Calculated properties

With r2SCAN meta-GGA, we obtain for tetragonal Au₃RhHf₂ in P4mm a C11 of 201 GPa, a C12 of 189 GPa, a C13 of 133 GPa, a C33 of 309 GPa, a C44 of 69.1 GPa and a C66 of 119 GPa.
Calculations on monoclinic C₁₆H₁₄Cl₂CuN₄S₂ in P2₁/c with r2SCAN+rVV10 yield a C46 of -1.6 GPa.
Calculations on monoclinic LuO₂H₂Br in P2₁/m with r2SCAN+rVV10 yield a C46 of 4.4 GPa.
Calculations on monoclinic Ti₃U₂Si₄ in P2₁/c with r2SCAN meta-GGA yield a C46 of -7.2 GPa.
Calculations on monoclinic Mn₅CoO₁₂ in C2/m with r2SCAN+U+rVV10 yield a C44 of 12.7 GPa, a C55 of 12.7 GPa, a C66 of 149 GPa, a C15 of -5.3 GPa, a C25 of 5.3 GPa and a C35 of 0.0 GPa.
Calculations on triclinic C₂₀H₁₇ClN₂O₄ in P1 with r2SCAN+rVV10 yield a C11 of 17.0 GPa, a C12 of 11.8 GPa, a C13 of 12.3 GPa, a C22 of 28.6 GPa, a C23 of 15.2 GPa and a C33 of 21.4 GPa.
Calculations on triclinic LiTiO₅P with r2SCAN meta-GGA yield a C44 of 56.3 GPa, a C55 of 66.5 GPa, a C66 of 73.7 GPa, a C14 of -15.9 GPa, a C15 of -19.9 GPa and a C16 of 17.7 GPa.
With r2SCAN+rVV10 and r2SCAN, we obtain for tetragonal In₂BaTe₄ in I422 a C11 of 38.3 GPa, a C12 of 16.0 GPa, a C13 of 15.2 GPa, a C33 of 61.2 GPa, a C44 of 16.9 GPa and a C66 of 15.0 GPa.